FeSbO4 (P21/c, #14) was studied in r2SCAN+rVV10, where its volume per atom equals 11.0 Å3/atom.